Calculated properties

Within r²SCAN, the cesium lutetium fluoride CsLuF4 in Cmme is found to have a unit cell volume of 411.1 Å³, a number of atoms in the cell of 24 and a volume per atom of 17.13 Å³.

K2Na2PoTe in P4/nmm was studied in LDA, where its volume of the unit cell (12 atoms) equals 397.8 Å³.